compound  space group  system  theory  remark  result  lab value
Mo2P4TaW(11-20) surface  No. 156  4.8 Å thick film  HSE06 hybrid DFT  -  average DOS within approximately ±0.2 eV of the Fermi level 0.275 states/eV per atom  -
V13Pd3  Amm2  -  r2SCAN meta-GGA  -  net magnetic moment μ 0.00 μB per atom  -
Li3TaTe4  No. 121  temperature: 300, mass of: Li, mass: 63.5  Boltzmann equation in r2SCAN, with Li's mass set to 63.5  -  orientation-averaged phonon thermal conductivity at 300 K from the Boltzmann transport equation using r²SCAN and a modified mass for one element 0.76 W/m-K; maximum directional κL at 300 K from the r2SCAN phonon Boltzmann transport equation with one element's mass modified 0.80 W/m-K; lattice thermal conductivity along the least conductive direction at 300 K (BTE, r2SCAN, one element's atomic mass modified) 0.68 W/m-K; κL,max/κL,min at 300 K (r²SCAN, BTE, mass of one element modified) 1.17; mean phonon thermal conductivity of the isotopically pure crystal at 300 K from the Boltzmann transport equation in r2SCAN, with the mass of one element altered 0.77 W/m-K; r²SCAN BTE mode-averaged phonon linewidth normalized by frequency at 300 K with mass substitution on one element 4.02 %  -
zinc orthophosphate (Zn3(PO4)2)  No. 64  -  r2SCAN meta-GGA  -  volumetric mass density 4.40 g/cm3; energy above the lowest-energy combination of other phases 48 meV atom⁻¹; cohesive energy 4.69 eV atom⁻¹  Zn3(PO4)2 (monoclinic): density 4 g/cm³ (288 K)
BiMg2O6V  No. 63  bismuth–magnesium anti-site defect pair, charge: 0  r2SCAN meta-GGA  -  site-exchange energy for two neighboring atoms 1.82 eV  -
BaO24P6Sn4  No. 148  -  r2SCAN shifted to the HSE06 gap  -  n⊥c (λ = 589 nm) 1.64; n (E ∥ c, λ = 589 nm) 1.66  -
La5P4S  I4/mmm  -  r2SCAN+rVV10  -  energy width ΔE of the hyperbolic window 0.00 eV; average imaginary part of the interband relative permittivity (800–2500 nm) 2.1  -
Sc4TiSe3  Cmmm  -  HSE06 hybrid DFT  not the ground state  enthalpy of formation -1.04 eV atom⁻¹  -
AlC2GeMo4  No. 187  -  PET-MAD-S 1.6 (machine-learned potential)  -  min. optical phonon freq. at Γ (imag. as negative) 75.30 1/cm  -
CuMg5Zn4  No. 123  -  r2SCAN meta-GGA  -  G-modulus 25.2 GPa; E 66.5 GPa; Poisson ratio 0.32; volumetric mass density 4.39 g/cm3; incompressibility K 60.9 GPa; universal anisotropy index (5G_V/GR + KV/KR − 6) 7.7  -
ordered Hf0.5Ti0.5O2  No. 13  -  r2SCAN meta-GGA  -  Fröhlich polaron constant α of conduction electrons 3.73; electron polaron binding energy 303 meV; hole Fröhlich coupling constant 2.99; hole polaron stabilization energy 240 meV; effective LO phonon energy ħω_LO 77 meV  -
beta-GeSe2  P21/c  Ga on Ge's site, site 4e at 0.33 0.69 0.23  r2SCAN+rVV10 with HSE06 band edges  -  trap level Et − Ev (0/−) 0.61 eV; trap depth Ec − Et (0/−) 1.82 eV  -
Ca6O15Rh5  No. 155  -  r2SCAN meta-GGA  -  net magnetic moment μ 0.00 μB per atom  -
CaO6RuSn  No. 163  -  r2SCAN meta-GGA  -  1D u_rms(Ca) at 298 K 0.090 Å; 1D u_rms(Sn) at 298 K 0.081 Å; 1D u_rms(Ru) at 298 K 0.074 Å; 1D u_rms(O) at 298 K 0.093 Å  -
Se6Ta3V  No. 182  -  r2SCAN meta-GGA  -  5d-projected local density of states at the Fermi level per eV per tantalum atom 0.20; 3d-projected local density of states at the Fermi level per eV per vanadium atom 0.46; 4p-projected local density of states at the Fermi level per eV per selenium atom 0.042  -
Al4ScTa2  No. 139  -  r2SCAN meta-GGA  -  ħω_p 3.91 eV; Fermi-surface rms average of vF 5.49 ×10⁵ m/s; ρ·λ 18.2 ×10⁻¹⁶ Ω m²; ħω_p,min 3.82 eV; Drude plasma energy (maximum over directions) 4.10 eV; ρλ along the most favorable axis 17.1 ×10⁻¹⁶ Ω m²  -
MnPtZr2  No. 123  -  r2SCAN meta-GGA  -  n(Zr 4d) per atom summed over filled states 3.1; occupied Zr 4d band center relative to the Fermi level -2.34 eV; n(Mn 3d) per atom summed over filled states 5.6; occupied Mn 3d band center relative to the Fermi level -2.55 eV; n(Pt 5d) per atom summed over filled states 8.9; occupied Pt 5d band center relative to the Fermi level -4.07 eV  -
bcc W(100)/orthorhombic CaCl2(010)  -  -  r2SCAN+rVV10  this method failed a lab check: work of separation  interfacial work of separation 0.83 J/m²  -
CaIn5Pd6  No. 65  -  r2SCAN meta-GGA  -  interband part of Im ε(ω) at a photon energy of 3 eV 9.2; interband part of Im ε(ω) at a photon energy of 5 eV 6.9  -
BaCuSb2  Cmcm  -  r2SCAN+rVV10  -  n(Sb 5p) per atom summed over filled states 4.0; occupied Sb 5p band center relative to the Fermi level -2.90 eV  -
C8H2I4O4  No. 12  pressurized to 4.5 GPa  PET-MAD-S 1.6+D3(BJ) (machine-learned potential)  -  mean atomic volume 15.1 Å³ per atom  -
NbW5  Cmmm  -  r2SCAN meta-GGA  -  electron-phonon coupling strength 0.20; percentage of the electron-phonon coupling constant λ from the three lowest branches 18 %; superconducting Tc 0.00 K; anisotropic Tc 0.00 K; Sommerfeld constant γ including the electron-phonon factor (1 + λ) 6.2 mJ/(K² mol of formula units); density of states at the Fermi level for both spins 0.36 per eV per atom  -
In4Rh4Y3  No. 71  -  r2SCAN meta-GGA  -  interband part of Im ε(ω) at a photon energy of 3 eV 10; interband part of Im ε(ω) at a photon energy of 5 eV 5.4  -
K2PbNiO4  C2  -  r2SCAN+U  -  magnetic ordering (Curie) temperature 9.0 K; magnetic transition temperature from mean-field theory (MFT) 11 K; ΘCW 11 K; magnon bandwidth 4.9 meV; spin stiffness D 15 meV Å²; exchange stiffness 0.10 pJ/m  -